compound  symmetry  system  theory  result
cubic Sr$_{6}$Al$_{7}$O$_{16}$ (110)  No. 220  a half layer of Al$_{2}$O$_{4}$ termination above Al, O, SrO$_{2}$, AlO, Sr, 2 O, Sr$_{2}$Al, 2 O, Sr, AlO, SrO$_{2}$, O, Al and Al$_{2}$O$_{4}$  DFT (r2SCAN)  WF 3.30 eV
hexagonal La$_{2}$Ag$_{6}$Zn$_{3}$  No. 189  -  DFT (r2SCAN)  V$_{zz}$(La) 3.17 ×10²¹ V/m²; EFG asymmetry parameter η at the La site 0.00; magnitude of C$_{Q}$(La) 15.8 MHz; highest La NQR frequency 3.38 MHz; V$_{zz}$(Zn) 3.91 ×10²¹ V/m²; EFG asymmetry parameter η at the Zn site 0.34